Computed values

formula & space group & case & theory & theoretical band gap [eV] \\
\hline
InB4N3P2 & R3m & - & HSE06 hybrid DFT & 0.00 \\
CrPTe & P213 & - & HSE06 hybrid DFT & 1.28 \\
trigonal Y$_{2}$SnI$_{2}$ & No. 164 & - & r²SCAN+rVV10 & 0.09 \\
Al2BAs2Sb & Imm2 & - & revTPSS & 0.80 \\
rhombohedral RbLuO$_{2}$ & No. 166 & - & r2SCAN meta-GGA & 3.80 \\
tetragonal ordered Sn$_{0.25}$Ge$_{0.5}$Si$_{0.25}$ & No. 122 & - & HSE06 hybrid DFT & 0.96 \\
tetragonal SrCuAsF & No. 129 & - & PBEsol+D3(BJ) & 0.00 \\
orthorhombic La$_{2}$Au$_{3}$Ga & No. 25 & - & HSE06 hybrid DFT & 0.00 \\
spinel zinc gallate & No. 227 & [110] axis strained uniaxially by -1.5% & mBJ & 4.63 \\
Y3BiS6 & P21/m & - & r2SCAN meta-GGA & 2.20 \\
orthorhombic ZrAgZnIn & No. 47 & - & r2SCAN meta-GGA & 0.00 \\
BaIn2F8 & C2/m & - & HSE06 hybrid DFT & 6.13 \\